Calculated properties

r2SCAN gives AgB2S4O16 [P-1] a distance to the valence top of the other spin of 0.22 eV.